First-principles data

1. Si4C3Ge [Pmm2], -1% biaxial strain in the (001) plane: PET-MAD-S 1.6 (machine-learned potential) lowest q = 0 optical phonon frequency ν_opt (minus sign if imaginary) 163.5 cm^-1
2. tetragonal BaMnNiAs2 [I-4m2, No. 119], magnetic configuration: parallel: BEEF-vdW magnetization M 0.60 μB per atom
3. Li2Cr2O7 [C2/c]: DFT (r2SCAN) modulus of elasticity in shear 21 GPa, Young's modulus (Y) 52 GPa
4. orthorhombic CaZn2O3 [Immm, No. 71]: optB88-vdW volume per atom 11.7 Å3/atom
5. monoclinic NaNO [P2_1/c, No. 14], C substitutional on O, Wyckoff 4e, x = 0.27, y = 0.55, z = 0.18: hybrid DFT (HSE06) (2+/1+) charge transition level above the VBM 0.57 eV, (2+/1+) charge transition level below the CBM 4.33 eV, (1+/0) charge transition level above the VBM 1.48 eV, (1+/0) charge transition level below the CBM 3.41 eV, (0/1−) charge transition level above the VBM 3.99 eV, (0/1−) charge transition level below the CBM 0.91 eV
6. RbTi2Br9 [P2/c], Ta on Ti's site: r2SCAN+rVV10 with HSE06 band edges ZPL for capture of a valence-band hole (initial charge state 0) 1.77 eV, relaxation energy E_rel (hole capture, initial charge 0) 0.47 eV, average phonon energy for hole capture in charge state 0 28 meV, lower bound on the HR factor for hole capture at charge 0 16.9, photoluminescence peak energy for radiative recombination of a valence-band hole with the defect in charge state 0 1.31 eV
7. orthorhombic MnCo2B4 [Immm, No. 71], up-up-down-down magnetic structure: DFT (PBEsol) volume per atom 7.5 Å3/atom
8. monoclinic MgCoGa2 [P2_1/c, No. 14]: DFT (r2SCAN) K_0 98 GPa
9. monoclinic Hf2ZrTiO2 [C2/m, No. 12]: MACE-MPA-0 (machine-learned potential) E_form -1.77 eV atom⁻¹
10. tetragonal Sc2TiAs3 [I4/mmm, No. 139]: PET-OMat-S (machine-learned potential) lowest q = 0 optical phonon frequency ν_opt (minus sign if imaginary) 90.29 cm^-1
11. Sc3P2 [Pnma]: DFT (r2SCAN) crystal density 3.44 g/cm^3, energy relative to the most stable decomposition products 19 meV/atom, cohesion energy 5.18 eV atom⁻¹, total DOS at the Fermi energy 0.70 per eV per atom
12. BaMnSnF6 [P3]: r2SCAN+U elastic modulus c11 88.7 GPa, elastic modulus c12 42.8 GPa, elastic modulus c13 34.8 GPa, elastic modulus c33 61.5 GPa, elastic modulus c44 25.2 GPa, elastic modulus c14 1.6 GPa
13. rhombohedral rubidium metaborate (RbBO2) [R-3c, No. 167]: r2SCAN with spin–orbit coupling magnitude of the valence-band spin splitting 0.00 meV, linear spin-splitting coefficient for holes 0.00 eV Å, spin-splitting energy ΔE (CB) 0.00 meV, coefficient α of the linear-in-k spin splitting in the conduction band 0.00 eV Å
14. CaYBiSe4 [P2/m]: r2SCAN with spin–orbit coupling intrinsic Seebeck coefficient along the direction of highest electrical conductivity at 600 K -571 μV/K, intrinsic Seebeck coefficient along the direction of highest electrical conductivity at 900 K -392 μV/K, intrinsic thermopower along the second most conductive direction at 600 K -438 μV/K, intrinsic thermopower along the second most conductive direction at 900 K -359 μV/K, thermopower S at 600 K (undoped, direction of third-highest electrical conductivity) 1111 μV/K, thermopower S at 900 K (undoped, direction of third-highest electrical conductivity) 850 μV/K
15. hexagonal NaSnN [P6_3mc, No. 186], at T = 300 K: r2SCAN+rVV10 third-order anharmonic force in classically sampled thermal configurations as a percent of the harmonic force 19, four-phonon scattering as a percentage of all scattering of heat-carrying phonons 12, Wigner coherence term as a percentage of total κ_L 0.00
16. orthorhombic SrYCuS3 [Pnma, No. 62], at T = 300 K: DFT (r2SCAN) median speed of heat-carrying phonons along the highest-κ direction 1.9 km s⁻¹, median phonon lifetime (heat-carrying modes, κ_max direction) 7.7 ps
17. trigonal MgZnO2 [P3m1, No. 156], O self-interstitial, under the most favorable growth conditions for the defect: r2SCAN with HSE06 band edges (remark: further charges may be stable) E_form (E_F at midgap) 2.79 eV
18. trigonal Ba3HfZr2O9 [P-3m1, No. 164], at T = 300 K: DFT (r2SCAN) lattice thermal conductivity 4.7 W/(m K), k_L (no isotope scattering) 4.7 W/(m K), κ_L at 100 nm grain size 3.9 W/(m K), lattice thermal diffusivity α_L 2.0 mm²/s, isochoric heat capacity Cv 2.34 MJ/(m³ K), heat-capacity-weighted mean anharmonic linewidth relative to frequency (%) 3.1
19. cubic YGG (Y3Ga5O12) [Ia-3d, No. 230]: DFT (r2SCAN) conduction-band Fröhlich electron–phonon coupling constant 1.50, E_b (electron polaron) 108 meV, electron polaron effective mass 0.46 m0, hole Fröhlich coupling constant 5.09, h⁺ polaron binding energy 390 meV
20. rhombohedral CuSiAsS [R3m, No. 160]: DFT (r2SCAN) F_vib(50 K) 44 meV/atom, F_vib(100 K) 41 meV/atom, F_vib(200 K) 26 meV/atom, F_vib(298 K) 1 meV/atom, F_vib(600 K) -114 meV/atom, F_vib(1000 K) -324 meV/atom
21. orthorhombic BaHf2F11 [Ibam, No. 72]: DFT (r2SCAN) absolute value of the nuclear quadrupole coupling constant of hafnium 1917 MHz, frequency of the uppermost Hf NQR line 401 MHz
22. tetragonal Re4Al3 [I4/mmm, No. 139]: DFT (r2SCAN) K_0 242 GPa
23. trigonal CaLa2N [P-3m1, No. 164]: r2SCAN+rVV10 CIE 1976 lightness 76, a* value 0.00, CIE 1976 b* coordinate 19, C* 19
24. tetragonal Rb2SiCl5F [I4mm, No. 107]: r2SCAN+rVV10 shifted to the HSE06 gap E_onset (direct absorption, α = 1/μm) 5.69 eV, calculated blueshift of the absorption onset from the bandgap 0.69 eV, E_onset (direct absorption, α = 10/μm) 7.13 eV, direct absorption coefficient at 589 nm 0.00 per μm, ideal PCE at 0.5 μm absorber thickness (direct transitions only) 0.0 %
25. bilayer MoO3: r2SCAN+rVV10 (remark: this method failed a lab check: normal stiffness) k_n 64.9 GPa/nm
26. AgMg(SO4)2 [P-1]: DFT (r2SCAN) E_hull 65 meV/atom, cohesion energy 4.28 eV atom⁻¹, crystal density 3.68 g/cm^3
27. Pbam PbZrO3(001) on Fm-3m CaS(100): r2SCAN+rVV10 ideal work of separation 1.70 J/m^2, shortest nearest-neighbour distance across the interface 2.43 angstrom, interface dipole -0.160 eV
28. BN/PtSeTe vdW heterojunction: r2SCAN+rVV10 with HSE06 band edges CBM of BN relative to PtSeTe 2.53 eV
29. trigonal Ba2Zn2Ga2Cr7Sn2O22 [P-3m1, No. 164]: r2SCAN+U first moment of the normalized phonon density of states 377 cm^-1, Debye temperature from the first moment of the phonon density of states 723 K, widest phononic band gap 16 cm^-1, zero-point energy 70.1 meV/atom, c_v at 298 K 0.460 kJ/(kg K)
30. monoclinic Y2Ir2In3 [C2/m, No. 12]: DFT (r2SCAN) yttrium electric field gradient (V_zz) -7.14 ×10²¹ V/m², asymmetry parameter η of the Y EFG tensor 0.40
31. monoclinic Ho2Sc3Se6 (1 0 -1) [C2/m, No. 12]: r2SCAN+rVV10 surface energy per unit area 0.68 J/m^2
32. CaMg4Pd2 [P42/mnm]: DFT (r2SCAN) volume-specific absorption cross-section σ_abs/V of a small sphere in H₂O (400–700 nm) 28 μm²/μm³, volume-specific absorption cross-section σ_abs/V of a small sphere in H₂O (700–1350 nm) 3.1 μm²/μm³